DFT results

[DFT (r2SCAN)] monoclinic Ga2AlN3 (Cc), neutral N vacancy (site 1 of 3), supercell size: 36 atoms: mean outward NN displacement Δr around the defect = -0.042 angstrom, largest atomic shift in the host crystal = 0.112 angstrom
[r2SCAN+rVV10] orthorhombic SnO2 (Fdd2): magnetic moment = 0.00 Bohr magnetons per atom
[r2SCAN+rVV10] monoclinic Cs2MgZn2Se4 (C2/m): energy offset between the first and second valence bands = 0.00 eV
[r2SCAN+rVV10] monoclinic C5H8O7P2S2 (C2/c): dNN(H–O) = 1.02 angstrom, dNN(C–H) = 1.09 angstrom, dNN(C–O) = 1.21 angstrom, nearest-neighbour spacing d(C–C) = 1.35 angstrom, dNN(P–O) = 1.51 angstrom, dNN(C–S) = 1.74 angstrom
[DFT (r2SCAN)] orthorhombic AgMnSnS4 (Imma): magnetic moment = 0.00 Bohr magnetons per atom
[hybrid DFT (HSE06)] monoclinic Sr3WS6 (C2/m): calculated Eg = 1.05 eV
[HSE06+BSE] rhombohedral BaZnC2O6 (R-3m): binding energy of the first direct exciton = 1.536 eV, refractive index at 589 nm including excitonic effects = 1.756
[r2SCAN+rVV10] amorphous Ti65Al35 oxide (remark: a learned potential made the glass; this method failed its lab check; its conductivities tend to be low): Allen-Feldman thermal conductivity at 600 K = 1.52 W m-1 K-1
[DFT (r2SCAN)] triclinic NiMo6Te8 (P1): plasma energy = 0.74 eV, rms Fermi velocity ⟨v_F²⟩^(1/2) = 1.64 ×10⁵ m/s, ρλ = 160 ×10⁻¹⁶ Ω m², lowest free-carrier plasma energy = 0.51 eV, largest principal plasma frequency = 0.99 eV, ρλ product along the best axis = 96.7 ×10⁻¹⁶ Ω m²
[AM05] rhombohedral Ca2AuO2Br (R-3m), under biaxial strain of -4.5% in the (0001) plane, other dimensions fixed: E_strain = 40.24 meV atom⁻¹, average in-plane normal stress (+ tensile, − compressive) = -7.810 GPa
[DFT (PBEsol)] Be4SO7 (F-43m): lowest optical phonon frequency at Γ (imaginary shown as negative) = 173.6 cm⁻¹, signed birefringence (nε − nω) = 0.000
[r2SCAN+rVV10 with HSE06 band edges] interface between Bi(0001) and Ga2O3(010) (β-gallia structure): n-type Schottky barrier height = 1.25 eV
[r2SCAN, from the optical spectrum] Ca3Al4 (Immm): plasma frequency of the Drude term = 4.51 eV
[DFT (r2SCAN)] tetragonal Y2IrSn (P4/mmm): bare intraband plasma frequency ħω_p = 4.93 eV, lowest of the three principal unscreened plasma energies = 4.46 eV, energy of the lowest plasmon mode = 12.76 eV, plasmonic figure of merit −ε′/ε″ at 633 nm = 0.14, percentage of solar radiation absorbed by an opaque slab = 42 %, luminous transmittance T_lum for a 10 nm thin film = 27 %
[DFT (r2SCAN)] tetragonal NiCuZn2 (P4/mmm): plasma energy = 7.39 eV, rms Fermi velocity ⟨v_F²⟩^(1/2) = 7.67 ×10⁵ m/s, ρλ = 7.18 ×10⁻¹⁶ Ω m², lowest free-carrier plasma energy = 7.14 eV, largest principal plasma frequency = 7.86 eV, ρλ product along the best axis = 7.08 ×10⁻¹⁶ Ω m²
[DFT (r2SCAN)] orthorhombic CaPt3O6 (Cmmm): vibrational Helmholtz energy A_vib at 50 K = 72 meV atom⁻¹, vibrational Helmholtz energy A_vib at 100 K = 71 meV atom⁻¹, vibrational Helmholtz energy A_vib at 200 K = 62 meV atom⁻¹, vibrational Helmholtz energy A_vib at 298 K = 47 meV atom⁻¹, vibrational Helmholtz energy A_vib at 600 K = -33 meV atom⁻¹, vibrational Helmholtz energy A_vib at 1000 K = -195 meV atom⁻¹
[PET-MAD-S 1.6 (machine-learned potential)] tetragonal MgZn4S5 (I-4m2): cell volume per atom = 20.2 Å³/atom
[SevenNet-0 (machine-learned potential)] Rh3Ag2Cu2 (I4mm): lowest optical phonon frequency at Γ (imaginary shown as negative) = 52.09 cm⁻¹
[r2SCAN+rVV10] cubic MgAl2O4(111) on a hexagonal Al5C3N(0001) substrate: W_sep = 1.96 J/m2, smallest cross-interface atomic separation = 1.91 angstrom, dipole-induced potential shift at the interface = -1.93 eV
[DFT (r2SCAN)] tetragonal Rh2NiSn (I4/mmm): ε2^inter(3 eV) = 13, ε2^inter(5 eV) = 6.1
[DFT (r2SCAN)] Y2O2Se (P63/mmc): band gap pressure coefficient = 12.1 meV/GPa, calculated volumetric deformation potential of the energy gap = -1.44 eV, calculated V(∂Eg^dir/∂V) = -2.29 eV, hydrostatic bulk modulus = 119 GPa
[DFT (r2SCAN)] orthorhombic Ba2AgGe2Si (Fmmm): cell volume per atom = 27.6 Å³/atom
[r2SCAN+U] monoclinic Li3Nb2VO6 (C2/m): calculated Eg = 0.60 eV
[r2SCAN+rVV10] orthorhombic RaSbO2Cl (Cmcm): ΔHf = -2.33 eV per atom